Simulation summary

| crystal | symmetry | system | theory | result |
|---|---|---|---|---|
| TlMgPuCl6 | P-31c | - | r²SCAN+U | E_above_hull 36 meV atom⁻¹; crystallographic density D_x 4.04 g/cm3 |
| P-43m Cu3TaSe4(110) on R3c BiFeO3(11-20) | - | - | r²SCAN+rVV10 with HSE06 band edges | valence band offset ΔE_v (positive if lower in the substrate) 1.44 eV; conduction band offset ΔE_c (positive if lower in the substrate) 0.45 eV |
| Ti2CrN (titanium chromium nitride) | #164 | at the lattice parameters of Hf2CrN | r2SCAN | magnetization M 0.0 Bohr magnetons per atom |
| SrPd3As2 (strontium palladium arsenide) | #12 | - | r2SCAN | energy width ΔE of the hyperbolic window 0.00 eV; mean imaginary part of the interband dielectric function from 800 to 2500 nm 38 |
| Sr2LaSnO | P4/mmm | - | r2SCAN | mean atomic volume 27 A^3/atom |
| Pd-Cu-Ag compound Pd4Cu4Ag | #2 | - | r2SCAN | NN Cu–Cu separation 2.56 Å; nearest-neighbour bond length d(Pd–Cu) 2.60 Å; nearest-neighbour bond length d(Pd–Ag) 2.69 Å |
| MnPO4 | Pnma | neutral Mn vacancy | r²SCAN+U | change in net spin moment caused by a single vacancy -7 μ_B |
| CH9Cl2N5 | #14 | - | r²SCAN+rVV10 | enthalpy of formation -0.3 eV per atom |